Simulation summary

## triclinic Ni5Cu2Zn4 [P-1]
DFT (r2SCAN) results
resistivity–mean free path product along the worst axis: 10.8 ×10⁻¹⁶ Ω m²

## monoclinic La2AgIn3 [Cm]
DFT (r2SCAN) results
remark: metallic, and in good metals electrons carry most of the heat
electronic heat conductivity λ_e at 300 K by the Wiedemann–Franz–Lorenz law: 8.4 W/m-K
ratio of bulk to shear moduli (K/G): 1.79
longitudinal sound velocity v_L: 3.73 km s⁻¹
transverse wave speed c_T: 2.11 km s⁻¹
average sound speed v_avg: 2.35 km s⁻¹
Debye temp.: 232 K
κ_min: 0.49 W/m-K

## cubic Sc3Ag3Sb4 [I-43d]
DFT (r2SCAN) results
bulk modulus B_0: 77 GPa

## BaSrIn [C2/m]
DFT (r2SCAN) results
P(E_F): -81 %

## Fe(110) on LiNbO3(11−20) (lithium niobate structure)
r2SCAN+rVV10 with HSE06 band edges results
Schottky barrier to the conduction band: 0.96 eV

## orthorhombic Sc5Ti [Cmmm]
DFT (r2SCAN) results
C11: 95.7 GPa
C12: 56.2 GPa
C13: 29.2 GPa
C22: 68.6 GPa
C23: 56.1 GPa
C33: 96.1 GPa

## triclinic In2SiS3 [P-1], atomically thin sheet, 2 layers thick
rVV10 results
cleavage energy E_cl: 0.45 J m-2

## monoclinic TlGeAsO4 [P21/m]
r2SCAN+rVV10 results
Tl 6s orbital occupancy per atom: 1.9
Tl 6s-band center vs. VBM (occupied states): -2.67 eV
Tl 6p orbital occupancy per atom: 0.6
Tl 6p-band center vs. VBM (occupied states): -2.32 eV
Ge 4s orbital occupancy per atom: 0.6
Ge 4s-band center vs. VBM (occupied states): -7.64 eV

## orthorhombic sulfur dioxide [Pmc21]
HSE06+D3 results
lowest zone-centre optic mode frequency (negative when imaginary): -35.01 cm⁻¹

## trirutile-type lithium hexafluorogermanate, Sb_{Ge}
r2SCAN with HSE06 band edges results
unpaired-spin count for q = +1: 0.00
unpaired-spin count for q = 0: 1
unpaired-spin count for q = -1: 0.00

## α-germanium, C_{Ge}–In_{Ge} pair
hybrid DFT (HSE06) results
total magnetization for charge state q = -1: 0 Bohr magnetons

## tetragonal Ag2AuAl [P4/nmm]
DFT (r2SCAN) results
shear elastic modulus: 25.7 GPa
Young's modulus of elasticity: 71.6 GPa
Poisson's ratio ν: 0.39
density: 10.9 g/cc
B: 112 GPa
elastic anisotropy index Aᵁ: 5.4

## tetragonal Mn2PtGe [P4/mmm]
DFT-PBEsol results
remark: without LO-TO splitting
maximum zone-center phonon frequency (no LO-TO splitting): 272 cm⁻¹

## monoclinic Y3Pd4Sn [Pm]
DFT (r2SCAN) results
colour parameter L*: 76
color coordinate a*: 3
color parameter b*: 8
colour coordinate C* (CIELAB): 8

## hexagonal Nd3AgSiSe7 [P63], at 600 kelvin
r2SCAN+rVV10 results
frequency at 50% cumulative lattice thermal conductivity: 36 cm⁻¹
frequency at 90% cumulative lattice thermal conductivity: 81 cm⁻¹

## orthorhombic TiFe6Al6 [Immm]
DFT (r2SCAN) results
C44: 57.7 GPa
C55: 117 GPa
C66: 64.6 GPa